Simulation summary

We ran r2SCAN on ordered WGe₀.₅Si₁.₅ [Cmmm] and found that its unit-cell volume is 331.6 Å³, its number of atoms in the cell is 24 and its volume per atom is 13.82 Å³. When Si₂CN₄ [Aea2] is calculated with PBEsol, the unit-cell volume is 374.4 Å³ and the number of formula units Z is 4. When Pb₂NaYS₄ [P2/m] is calculated with r2SCAN, the unit-cell volume is 195.4 Å³ and the number of atoms in the cell is 8. When C49 HfSi₂ is calculated with LDA, the unit-cell volume (12 atoms) is 187.6 Å³. When PbHgAuP₂ [Cm] is calculated with PET-OMat-S (machine-learned potential), the unit-cell volume (20 atoms) is 474.9 Å³. We ran r2SCAN on Pt₃Ir₂P₁₀ [P2₁/c] and found that its unit-cell volume is 463.2 Å³ and its number of formula units Z is 2. We ran PBEsol on ordered In₀.₅Ga₀.₅P [P3m1] and found that its unit-cell volume is 181.5 Å³, its number of atoms in the cell is 8 and its volume per atom is 22.69 Å³. When Ga₃Cu₁₂Ni [P6₃/mmc] is calculated with r2SCAN, the unit-cell volume is 379.5 Å³ and the number of formula units Z is 2. We ran r2SCAN on Co2RhIrSe8 [P2/m] and found that its unit-cell volume (12 atoms) is 222.4 Å³. We ran PET-OMat-S+D3(BJ) (machine-learned potential) on ordered LiIn₀.₅Ga₀.₅S₁.₅Se₀.₅ [P1] and found that its unit-cell volume (8 atoms) is 172.7 Å³. We ran PBE on Ir₄Cr₂Ba₂Ge₃ [Cmcm] and found that its unit-cell volume is 926.6 Å³ and its number of formula units Z is 4. We ran r²SCAN+U on CoTeO₄ [I4₁md] and found that its unit-cell volume (Z = 4) is 267.6 Å³ and its volume per atom is 11.15 Å³.